Computed values

| formula | symmetry | system | functional | result |
|---|---|---|---|---|
| YSc₂Ni | #71 | - | r2SCAN | energy above the ground-state hull 82 meV per atom; E_coh 4.38 eV per atom; DOS at EF 1.12 per eV per atom; bare linear specific-heat coefficient γb 10.60 mJ/(mol K²); D_calc 4.45 g/cc |
| Nb2MoRu | P4/mmm | - | r2SCAN | energy above the ground-state hull 0.0 meV per atom; E_coh 6.48 eV per atom; DOS at EF 0.35 per eV per atom; bare linear specific-heat coefficient γb 3.28 mJ/(mol K²); D_calc 9.82 g/cc |
| Hf₂CoNiIr₂Al₂ | #115 | - | r2SCAN | energy above the ground-state hull 8 meV per atom; E_coh 6.30 eV per atom; DOS at EF 0.41 per eV per atom; bare linear specific-heat coefficient γb 7.76 mJ/(mol K²); D_calc 12.76 g/cc; formation energy with SOC -0.856 eV per atom |
| NdPd2Si | Pnma | - | r2SCAN | energy above the ground-state hull 0.0 meV per atom; DOS at EF 0.41 per eV per atom; bare linear specific-heat coefficient γb 3.84 mJ/(mol K²); D_calc 8.64 g/cc |
| MgNi₂Ge | #194 | - | r2SCAN | energy above the ground-state hull 57 meV per atom; E_coh 4.02 eV per atom; DOS at EF 0.56 per eV per atom; bare linear specific-heat coefficient γb 5.32 mJ/(mol K²); D_calc 6.48 g/cc |
| SrPdZnSb₂ | #129 | - | r2SCAN | energy above the ground-state hull 43 meV per atom; E_coh 3.18 eV per atom; DOS at EF 0.20 per eV per atom; bare linear specific-heat coefficient γb 2.35 mJ/(mol K²); D_calc 6.89 g/cc; formation energy with SOC -0.687 eV per atom |
| CoNi3 | R-3m | (11-20) surface, 4.9 Å film | PBEsol+DMFT | linear specific heat coefficient γ 149.04 mJ/(mol K²) |
| NbRhPtCu | #119 | - | r2SCAN | energy above the ground-state hull 0.0 meV per atom; E_coh 5.91 eV per atom; DOS at EF 0.41 per eV per atom; bare linear specific-heat coefficient γb 3.88 mJ/(mol K²); D_calc 13.03 g/cc; formation energy with SOC -0.542 eV per atom |
| Zr₃PdNi₃P₄ | #6 | - | PBEsol+DMFT | linear specific heat coefficient γ 6.81 mJ/(mol K²) |
| TaV₃C₂ | #74 | - | r2SCAN | energy above the ground-state hull 106 meV per atom; E_coh 6.70 eV per atom; DOS at EF 0.65 per eV per atom; bare linear specific-heat coefficient γb 9.18 mJ/(mol K²); D_calc 8.39 g/cc; formation energy with SOC -0.498 eV per atom |
| MgPt2Al9 | I41/amd | - | r2SCAN | energy above the ground-state hull 114 meV per atom; E_coh 4.18 eV per atom; DOS at EF 0.24 per eV per atom; bare linear specific-heat coefficient γb 6.8 mJ/(mol K²); D_calc 5.46 g/cc; formation energy with SOC -0.392 eV per atom |
| SrNi₂RhGa₄ | #166 | - | r2SCAN | energy above the ground-state hull 77 meV per atom; E_coh 3.98 eV per atom; DOS at EF 0.42 per eV per atom; bare linear specific-heat coefficient γb 7.92 mJ/(mol K²); D_calc 7.11 g/cc |
| LiNbO3-type PbZnO₃ | #161 | - | r2SCAN, quasi-harmonic to first order, at constant pressure, with the electrons' part, if any | r2SCAN isobaric heat capacity at 300 K 104.5 J/(mol K) |
| Sr₂Bi₂Te₅ | #164 | - | r2SCAN+rVV10 | constant-volume heat capacity at 50 K 133.2 J/(mol K); constant-volume heat capacity at 100 K 193.5 J/(mol K); constant-volume heat capacity at 200 K 216.0 J/(mol K); constant-volume heat capacity at 298 K 220.5 J/(mol K); constant-volume heat capacity at 600 K 223.2 J/(mol K); constant-volume heat capacity at 1000 K 224.1 J/(mol K) |
| Ru₆Al₅P | #71 | - | r2SCAN | energy above the ground-state hull 0.0 meV per atom; E_coh 5.64 eV per atom; DOS at EF 0.58 per eV per atom; bare linear specific-heat coefficient γb 16.6 mJ/(mol K²); D_calc 8.23 g/cc |
| Mg₂NiIr₃Si₄ | #115 | - | r2SCAN | energy above the ground-state hull 54 meV per atom; E_coh 5.47 eV per atom; DOS at EF 0.37 per eV per atom; bare linear specific-heat coefficient γb 8.8 mJ/(mol K²); D_calc 8.74 g/cc; formation energy with SOC -0.646 eV per atom |
| CoCuIn3 | P3m1 | (11-20) surface, 4.4 Å film | PBEsol+DMFT | linear specific heat coefficient γ 12.805 mJ/(mol K²) |
| Y₂FeC | #71 | - | r2SCAN+rVV10 | energy above the ground-state hull 55 meV per atom; E_coh 5.60 eV per atom; DOS at EF 0.45 per eV per atom; bare linear specific-heat coefficient γb 4.24 mJ/(mol K²); D_calc 4.83 g/cc |
| Sr₄CaRu₃O₁₂ | #229 | - | r2SCAN | energy above the ground-state hull 82 meV per atom; E_coh 5.31 eV per atom; DOS at EF 0.15 per eV per atom; bare linear specific-heat coefficient γb 7.0 mJ/(mol K²); D_calc 5.66 g/cc |
| YScIrZn | #216 | - | r2SCAN | energy above the ground-state hull 85 meV per atom; E_coh 4.87 eV per atom; DOS at EF 0.53 per eV per atom; bare linear specific-heat coefficient γb 5.04 mJ/(mol K²); D_calc 8.47 g/cc; formation energy with SOC -0.677 eV per atom |
| Ti₃GaO₆ | #146 | - | PBEsol+DMFT | linear specific heat coefficient γ 38.73 mJ/(mol K²) |
| YSc2Rh | Cmcm | - | r2SCAN | energy above the ground-state hull 37 meV per atom; E_coh 4.92 eV per atom; DOS at EF 1.06 per eV per atom; bare linear specific-heat coefficient γb 10.00 mJ/(mol K²); D_calc 5.04 g/cc |
| Mn2RuSi | F-43m | - | r2SCAN | energy above the ground-state hull 42 meV per atom; E_coh 4.72 eV per atom; DOS at EF 0.56 per eV per atom; bare linear specific-heat coefficient γb 5.32 mJ/(mol K²); D_calc 7.81 g/cc |
| La2Pd2PAsO2 | P4mm | - | PBEsol+DMFT | linear specific heat coefficient γ 5.800 mJ/(mol K²) |